First-principles data

- HfVSi₂O₇ [C2]: BEEF-vdW volume of the conventional unit cell 263.2 Å³, number of atoms in the cell 22, volume per atom 11.96 Å³
- spinel Ni₂GeO₄: r²SCAN+U+rVV10 unit cell volume (56 atoms) 555.0 Å³
- HfTi3Si4 [P21/m]: DFT-PBE volume of the conventional unit cell (16 atoms) 249.2 Å³
- Ta₂S₅ [C2/c]: DFT-PBEsol unit cell volume (28 atoms) 573.8 Å³, volume per atom 20.49 Å³
- PtAl₃ [Cmcm]: DFT-PBEsol unit cell volume 239.6 Å³, number of formula units Z 4
- Ba₂AgB₂S₆ [C2/m]: r²SCAN+D3(BJ) unit cell volume 501.3 Å³, number of formula units Z 2
- TiV₃C₂ [P3m1]: DFT-PBEsol unit cell volume 66.30 Å³, number of formula units Z 1
- SiGe [P6̄m2]: PET-MAD-S 1.6 (machine-learned potential) unit cell volume 257.2 Å³, number of formula units Z 6
- MnFe₂Al [I4/mmm]: SevenNet-l3i5 (machine-learned potential) unit cell volume 91.71 Å³, number of atoms in the cell 8
- SiSe2 [C2221]: PBEsol+D3(BJ) (remark: doubtful: it relaxed to a cell whose proportions differ from the given one's by over 8%) unit cell volume (24 atoms) 637.6 Å³, volume per atom 26.57 Å³
- Ti₂VCN₂ [Cm]: PET-OMat-S (machine-learned potential) unit cell volume 115.9 Å³, number of formula units Z 2
- CoNiCu₂ [Pmmm]: DFT-PBEsol unit cell volume 43.47 Å³, number of formula units Z 1
- SnGe₂SiO₈ [Cmmm]: DFT-r2SCAN volume of the conventional unit cell 230.9 Å³, number of formula units Z 2
- AlSb [Pm-3n]: r²SCAN+rVV10 cell volume V (12 atoms) 436.6 Å³, volume per atom 36.38 Å³
- TaVSn₂ [I4mm]: AM05 unit-cell volume 162.5 Å³, number of atoms in the cell 8, volume per atom 20.32 Å³
- LaPtGaN [P4/nmm]: PET-OMat-S (machine-learned potential) cell volume V 143.5 Å³, number of atoms in the cell 8
- LaCoB [P4/nmm]: r²SCAN+rVV10 unit cell volume 106.5 Å³, number of formula units Z 2
- Cs₂HgCl₄ [Pnma]: BLYP unit cell volume (28 atoms) 1216 Å³, volume per atom 43.42 Å³
- MnRh [Pm3̄m]: SCAN+rVV10 unit-cell volume 27.14 Å³, number of atoms in the cell 2
- TlCu5Se3 [P1]: DFT-r2SCAN unit cell volume 335.5 Å³, number of formula units Z 2
- AgAsF₄ [P4/mmm]: DFT-r2SCAN volume of the conventional unit cell 78.52 Å³, number of formula units Z 1
- Y₂W₂O₉ [P1̄]: DFT-PBEsol unit cell volume (26 atoms) 315.5 Å³
- AlGa₃P₄ [P4̄3m]: SCAN conventional cell volume 164.0 Å³, number of formula units Z 1, volume per atom 20.50 Å³
- Sr₂WO₅ [C2/c]: DFT-HSE06 unit-cell volume (Z = 4) 470.3 Å³, volume per atom 14.70 Å³